DFT results

According to r²SCAN, TaRu2Zn (P4/mmm) has an interband ε2 at 3 eV of 24 and an interband ε2 at 5 eV of 15.
According to r²SCAN, LaMg2GaSi (I4mm, no. 107) has an interband ε2 at 0.5 eV of 69, an interband ε2 at 0.75 eV of 37, an interband ε2 at 1 eV of 21, an interband ε2 at 1.25 eV of 23, an interband ε2 at 1.5 eV of 19 and an interband ε2 at 2 eV of 19.
At the r²SCAN level, Sr2MgAg3 (Fmmm, no. 69) shows an interband ε2 at 0.5 eV of 37, an interband ε2 at 0.75 eV of 15, an interband ε2 at 1 eV of 13, an interband ε2 at 1.25 eV of 20, an interband ε2 at 1.5 eV of 15 and an interband ε2 at 2 eV of 10.
At the r²SCAN level, Y4CN (Imma, no. 74) shows an interband ε2 at 3 eV of 4.6 and an interband ε2 at 5 eV of 5.6.
At the r2SCAN+rVV10 level, CaAs (P63/mmc, no. 194) shows an interband ε2 at 3 eV of 3.0 and an interband ε2 at 5 eV of 7.4.
At the r²SCAN level, CaAl2Ge2 (P63/mmc) shows an interband ε2 at 0.5 eV of 0.27, an interband ε2 at 0.75 eV of 0.54, an interband ε2 at 1 eV of 0.92, an interband ε2 at 1.25 eV of 2.0, an interband ε2 at 1.5 eV of 7.0 and an interband ε2 at 2 eV of 7.7.
At the r2SCAN+rVV10 level, AuSn2Bi (R3m, no. 160) shows an interband ε2 at 3 eV of 10 and an interband ε2 at 5 eV of 4.0.
According to r²SCAN, ZrIrP (P21/m, no. 11) has an interband ε2 at 0.5 eV of 32, an interband ε2 at 0.75 eV of 26, an interband ε2 at 1 eV of 21, an interband ε2 at 1.25 eV of 18, an interband ε2 at 1.5 eV of 18 and an interband ε2 at 2 eV of 24.